DFT results

| formula | symmetry | method | result |
|---|---|---|---|
| intermetallic La6AlSn | P4/mmm | PET-OMat-S (machine-learned potential) | cell volume V 252.0 Å³; number of atoms in the cell 8 |
| Cl2SiSr3 | Immm | DFT-HSE06 | conventional cell volume (12 atoms) 381.5 Å³; volume per atom 31.79 Å³ |